{"compound": "TaNbC2", "space_group": "C2/m", "method": "PET-OMat-S (machine-learned potential)", "conventional cell volume [Å³]": 181.3, "number of formula units Z": 4}
{"compound": "Sc2InB2N5", "space_group": "P-1", "method": "DFT (PBEsol)", "conventional cell volume [Å³]": 212.3, "number of formula units Z": 2, "volume per atom [Å³]": 10.61}
{"compound": "Au2SnSSe2", "space_group": "Cmc21", "method": "DFT (PBEsol)", "conventional cell volume (24 atoms) [Å³]": 691.1, "volume per atom [Å³]": 28.80}
{"compound": "Ba2CaThH2O4", "space_group": "P21/c", "method": "r2SCAN meta-GGA", "conventional cell volume (Z = 2) [Å³]": 358.4}
{"compound": "InAl8", "space_group": "I4/mmm", "method": "r2SCAN meta-GGA", "conventional cell volume (Z = 2) [Å³]": 306.4}
{"compound": "Ru3PtCu2Al6", "space_group": "I4mm", "method": "PET-MAD-S 1.6 (machine-learned potential)", "conventional cell volume (24 atoms) [Å³]": 318.4}
{"compound": "La4N2S3", "space_group": "Pnnm", "method": "r2SCAN meta-GGA", "conventional cell volume (18 atoms) [Å³]": 430.4}
{"compound": "TiAl", "space_group": "P-6m2", "method": "PET-OMAD-S (machine-learned potential)", "conventional cell volume [Å³]": 32.07, "number of atoms in the cell": 2}